SrCu2(BO3)2 (I-42m) / r2SCAN / unit cell volume (Z = 4): 540.8 Å³
Cs2RbAlF6 (cesium rubidium aluminum fluoride) (Fm-3m) / TM / unit cell volume: 720.5 Å³ / number of formula units Z: 4
ordered Hf0.5Ti0.5O2 (Pc) / PBE / unit cell volume: 133.1 Å³ / number of atoms in the cell: 12
Al2GeTe (I-42d) / r2SCAN+rVV10 / unit cell volume: 424.0 Å³ / number of atoms in the cell: 16
WReSTe3 (P3m1) / rev-vdW-DF2 / unit cell volume: 140.7 Å³ / number of atoms in the cell: 6
Mo2VReTe8 (molybdenum vanadium rhenium telluride) (Imm2) / r2SCAN+rVV10 / unit cell volume (24 atoms): 613.3 Å³ / volume per atom: 25.55 Å³
W8SiC3 (R-3m) / PBEsol / unit cell volume (hexagonal axes, 36 atoms): 474.8 Å³ / volume per atom: 13.19 Å³
NaBiOTe (P4/nmm) / PBEsol / unit cell volume (8 atoms): 176.3 Å³
BeZnSi2Sb4 (I-4) / SCAN0 / unit cell volume (Z = 2): 406.9 Å³
Na2CdSnO4 (P-6m2) / PBE / unit cell volume: 120.2 Å³ / number of atoms in the cell: 8
Mn3Sb (manganese antimonide) (Cmcm) / PBEsol (remark: doubtful: it relaxed to a cell whose proportions differ from the given one's by over 8%) / unit cell volume: 223.4 Å³ / number of formula units Z: 4 / volume per atom: 13.97 Å³
ZrTaV2Ge2 (zirconium tantalum vanadium germanide) (P4mm) / HSE06 / unit cell volume: 94.79 Å³ / number of atoms in the cell: 6 / volume per atom: 15.80 Å³
YbLa2O4I (P4/mmm) / r2SCAN / unit cell volume: 155.4 Å³ / number of atoms in the cell: 8
Ca-Pd-In compound CaPdIn4 (Pmma) / r2SCAN / unit cell volume (Z = 2): 284.3 Å³ / volume per atom: 23.69 Å³
W-Rh-Ir compound WRhIr2 (Ama2) / r2SCAN / unit cell volume: 229.0 Å³ / number of formula units Z: 4 / volume per atom: 14.31 Å³
cubic BaSnO3 (Pm-3m) / PBEsol / unit cell volume (Z = 1): 70.19 Å³ / volume per atom: 14.04 Å³